| Crystal | Space group | Functional | Remark | Result |
|---|---|---|---|---|
| NbCu | P4/nmm | DFT-r2SCAN | - | unit cell volume 60.72 Å³; number of formula units Z 2; volume per atom 15.18 Å³ |
| La13Ni2Zn4 | Immm | DFT-r2SCAN | - | unit-cell volume 1170 Å³; number of formula units Z 2 |
| ruarsite (RuAsS) | - | DFT-HSE06 | - | cell volume 190.9 Å³; number of atoms in the cell 12 |
| MnFeAl | P4/nmm | rMS-RPBEl | doubtful | cell volume (6 atoms) 71.10 Å³ |
| Ga2NP | Pmn2_1 | DFT-PBEsol | - | conventional cell volume 122.3 Å³; number of formula units Z 2 |
| Ta2O5 | Pmmn | PET-MAD-S 1.6 (machine-learned potential) | - | unit cell volume 193.3 Å³; number of atoms in the cell 14; volume per atom 13.81 Å³ |
| ScHf3N5 | P-1 | r2SCAN+rVV10 | - | unit cell volume (Z = 2) 228.2 Å³ |
| YMgGa | P63/mmc | DFT-r2SCAN | - | volume of the unit cell 271.4 Å³; number of formula units Z 4 |
| VMo2 | P2_1/m | PET-OMat-S (machine-learned potential) | - | cell volume V 89.88 Å³; number of formula units Z 2 |
| CaCu5-type SrPt5 | - | HSE12 | - | unit cell volume (6 atoms) 111.0 Å³ |
| Ti2SiO2 | I-4m2 | LDA+U | - | volume of the unit cell 151.7 Å³; number of atoms in the cell 10; volume per atom 15.17 Å³ |
| SiNbO4 | I-4m2 | DFT-r2SCAN | - | volume of the unit cell 130.8 Å³; number of formula units Z 2 |
| GeSi5 | Pmma | DFT-PBE | - | unit cell volume (Z = 2) 252.2 Å³ |
| CaY2HfTe6 | C2/m | DFT-r2SCAN | - | unit-cell volume (Z = 4) 1379 Å³ |
| GeSiO4 | C222_1 | DFT-PBEsol | - | unit cell volume (24 atoms) 351.4 Å³ |
| wurtzite GaN | P63mc | RPBE | - | volume of the unit cell (4 atoms) 49.58 Å³ |